DFT results

As$_2$CuO$_6$ in C2/c, monoclinic | r²SCAN+U | mean Cu Bader volume 9.1 Å³ | mean As Bader volume 7.5 Å³ | mean O Bader volume 14.9 Å³
YCl3 in C2/m | r²SCAN+rVV10 | mean Y Bader volume 13.9 Å³ | mean Cl Bader volume 34.2 Å³